Compound; Symmetry; Theory; Remark; Result; experiment
tetragonal V5GaSn2; #140; r2SCAN; -; "energy above hull 40 meV/atom; cohesive energy 4.25 eV/atom; density 7.07 g/cm³; formation energy with spin-orbit coupling -0.164 eV/atom"; -
monoclinic C6H5Ag2BrO5S; #14; r²SCAN+rVV10; -; "energy above hull 287 meV/atom; cohesive energy 4.58 eV/atom; density 3.40 g/cm³"; -
β-BaZr(PO4)2; -; r2SCAN; -; "energy above hull 7 meV/atom; cohesive energy 6.17 eV/atom; density 3.82 g/cm³"; -
trigonal NaAgTiBr6; #149; r²SCAN+rVV10; -; "energy above hull 42 meV/atom; cohesive energy 3.21 eV/atom; density 4.30 g/cm³"; -
BaPbTeSe; P4/mmm; r²SCAN+rVV10; -; "energy above hull 63 meV/atom; cohesive energy 4.01 eV/atom; density 6.42 g/cm³; formation energy with spin-orbit coupling -1.331 eV/atom"; -
monoclinic PdSe2; #14; r²SCAN+rVV10; -; "energy above hull 10 meV/atom; cohesive energy 3.60 eV/atom; density 6.68 g/cm³"; PdSe2 (distorted pyrite-type orthorhombic, Pbca): density = 6.77 g/cm³
K2ScPuO6; Fm-3m; r²SCAN+U; -; "energy above hull 18 meV/atom; density 5.52 g/cm³"; -
rhombohedral Fr5AgBi2; #166; r²SCAN+rVV10; -; "energy above hull 0.0 meV/atom; density 6.96 g/cm³; formation energy with spin-orbit coupling -0.438 eV/atom"; -
monoclinic La2Si2O7; #14; r2SCAN; -; "energy above hull 57 meV/atom; cohesive energy 6.80 eV/atom; density 4.64 g/cm³"; La2Si2O7 (monoclinic, P21/c): density = 4.85 g/cm³
orthorhombic CsCu2H3; #63; r2SCAN; -; "energy above hull 33 meV/atom; cohesive energy 2.68 eV/atom; density 4.20 g/cm³"; -
monoclinic Tl2Ba2S3; #12; r²SCAN+rVV10; -; "energy above hull 75 meV/atom; cohesive energy 4.13 eV/atom; density 6.09 g/cm³; formation energy with spin-orbit coupling -1.481 eV/atom"; -
monoclinic Ba4AsTe2Cl; #10; r²SCAN+rVV10; -; "energy above hull 32 meV/atom; cohesive energy 4.33 eV/atom; density 4.82 g/cm³; formation energy with spin-orbit coupling -2.039 eV/atom"; -
La3NbO4Se2F2; Pnma; r2SCAN; -; "energy above hull 0.0 meV/atom; cohesive energy 6.43 eV/atom; density 6.18 g/cm³"; -
Cs2RbCeCl6; Fm-3m; r²SCAN+U; -; "energy above hull 45 meV/atom; density 2.94 g/cm³"; -
rhombohedral K3Y3PaS8; #166; r²SCAN+rVV10; -; "energy above hull 21 meV/atom; cohesive energy 5.28 eV/atom; density 3.52 g/cm³; formation energy with spin-orbit coupling -2.131 eV/atom"; -
tetragonal WOCl4; #79; r²SCAN+rVV10; -; "energy above hull 0.0 meV/atom; cohesive energy 4.19 eV/atom; density 4.09 g/cm³; formation energy with spin-orbit coupling -1.430 eV/atom"; density = 3.95 g/cm³ (tetragonal), formation enthalpy = -671 kJ/mol (298 K)
hexagonal Ca6Sn2Ge; #189; r2SCAN; -; "energy above hull 34 meV/atom; cohesive energy 3.26 eV/atom; density 3.30 g/cm³; formation energy with spin-orbit coupling -0.719 eV/atom"; -
monoclinic ScMo2O6; #4; r²SCAN+U; -; "energy above hull 33 meV/atom; density 5.28 g/cm³"; -
trigonal CsUVCl6; #149; r²SCAN+U+rVV10; -; "energy above hull 101 meV/atom; density 3.42 g/cm³; formation energy with spin-orbit coupling -1.951 eV/atom"; -
triclinic C13H18ClNO2S; #2; r²SCAN+rVV10; -; "energy above hull 173 meV/atom; cohesive energy 4.58 eV/atom; density 1.47 g/cm³"; -
trigonal Tl2Bi2SnO6; #147; r²SCAN+rVV10; -; "energy above hull 73 meV/atom; cohesive energy 4.04 eV/atom; density 8.29 g/cm³; formation energy with spin-orbit coupling -1.173 eV/atom"; -
tetragonal MnCrTiO6; #102; r²SCAN+U; -; "energy above hull 37 meV/atom; density 4.75 g/cm³"; -
tetragonal Fr2GaF5; #123; r2SCAN; -; "energy above hull 0.0 meV/atom; density 5.55 g/cm³; formation energy with spin-orbit coupling -3.002 eV/atom"; -
monoclinic RbIn2TaBr8; #10; r²SCAN+rVV10; -; "energy above hull 92 meV/atom; cohesive energy 3.27 eV/atom; density 4.61 g/cm³; formation energy with spin-orbit coupling -1.071 eV/atom"; -
cubic Ba4TiBi4; #218; r²SCAN+rVV10; -; "energy above hull 5 meV/atom; cohesive energy 3.68 eV/atom; density 6.31 g/cm³; formation energy with spin-orbit coupling -0.994 eV/atom"; -
triclinic MgFeP2O7; #2; r²SCAN+U; -; "energy above hull 0.0 meV/atom; density 3.48 g/cm³"; -
orthorhombic Sr2CaAlO4F; #69; r2SCAN; -; "energy above hull 15 meV/atom; cohesive energy 5.77 eV/atom; density 4.48 g/cm³"; -
antifluorite Na2Se; -; r²SCAN+rVV10; -; "energy above hull 0.0 meV/atom; cohesive energy 2.91 eV/atom; density 2.70 g/cm³"; cohesive energy = 2.72 eV per atom (heats of formation), density = 2.625 g/cm³ (C1)
rhombohedral K3La3HfS8; #166; r²SCAN+rVV10; -; "energy above hull 32 meV/atom; cohesive energy 5.23 eV/atom; density 3.68 g/cm³; formation energy with spin-orbit coupling -2.109 eV/atom"; -
orthorhombic B2SO6; #72; r2SCAN; -; "energy above hull 34 meV/atom; cohesive energy 5.52 eV/atom; density 2.86 g/cm³"; -
NdUH2Br4; P-6m2; r²SCAN+rVV10; 4f levels left out; "energy above hull 0.0 meV/atom; density 6.09 g/cm³; net moment without 4f moments 0.00 μB per formula unit"; -
monoclinic Sr(IO3)2·H2O; #15; r2SCAN; -; "energy above hull 5 meV/atom; cohesive energy 3.51 eV/atom; density 4.53 g/cm³; formation energy with spin-orbit coupling -1.097 eV/atom"; Sr(IO3)2(H2O) (phase not stated): formation enthalpy = -1313 kJ/mol